When V5Au in Cmmm is calculated with DFT-HSE06, the average DOS within approximately ±0.2 eV of the Fermi level is 0.533 states/eV per atom.